When CdZn3S4 (P-4m2) is calculated with Stillinger-Weber (force field), the volume of the conventional unit cell is 167.6 Å³, the number of formula units Z is 1 and the volume per atom is 20.95 Å³.
When Ti3Cu2Ga (P4/mmm) is calculated with PET-OMat-S (machine-learned potential), the volume of the conventional unit cell (Z = 1) is 89.04 Å³.
When Rb2AsF5 (I4mm) is calculated with rSCAN, the volume of the conventional unit cell (Z = 2) is 303.5 Å³ and the volume per atom is 18.97 Å³.
When LiDy4ReCd2 (R-3m) is calculated with DFT-PBEsol, the volume of the conventional unit cell (hexagonal axes) is 563.8 Å³, the number of atoms in the cell is 24 and the volume per atom is 23.49 Å³.
We ran DFT (r2SCAN) on Ag2Be6GaAlO10 (P-3m1) and found that its volume of the conventional unit cell is 172.4 Å³ and its number of formula units Z is 1.
We ran DFT (r2SCAN) on NbGa2O4 (Imma) and found that its volume of the conventional unit cell (28 atoms) is 314.9 Å³.
When La3SnN (Pm-3m) is calculated with SevenNet-l3i5 (machine-learned potential), the volume of the conventional unit cell is 133.8 Å³, the number of atoms in the cell is 5 and the volume per atom is 26.76 Å³.
When Pt3Ag5 (R-3m) is calculated with LAK, the volume of the conventional unit cell (hexagonal axes) is 425.0 Å³, the number of atoms in the cell is 24 and the volume per atom is 17.71 Å³.
We ran SevenNet-l3i5+D3(BJ) (machine-learned potential) on AgAuS (P21/m) and found that its volume of the conventional unit cell is 133.0 Å³, its number of atoms in the cell is 6 and its volume per atom is 22.17 Å³.
When Mn2Ir3PdAu (Cmmm) is calculated with DFT (r2SCAN), the volume of the conventional unit cell (Z = 4) is 411.0 Å³.
We ran DFT-PBEsol on CaMg2Se3 (Immm) and found that its volume of the conventional unit cell is 263.7 Å³ and its number of atoms in the cell is 12.
When BaGa2Al2O7 (R32) is calculated with hybrid DFT (HSE06), the volume of the conventional unit cell (hexagonal axes, Z = 3) is 654.9 Å³ and the volume per atom is 18.19 Å³.
We ran r2SCAN+rVV10 on Bi2Pd2Pt7Te6 (Cm) and found that its volume of the conventional unit cell (34 atoms) is 769.1 Å³ and its volume per atom is 22.62 Å³.
We ran rev-vdW-DF2 on SnF2O3S2 (P3121) and found that its volume of the conventional unit cell (Z = 3) is 373.4 Å³.
We ran DFT (r2SCAN) on Sc6As4TeS (C2/m) and found that its volume of the conventional unit cell is 499.9 Å³ and its number of atoms in the cell is 24.
When Ru2Cu (I4/mmm) is calculated with DFT (r2SCAN), the volume of the conventional unit cell (Z = 2) is 78.22 Å³ and the volume per atom is 13.04 Å³.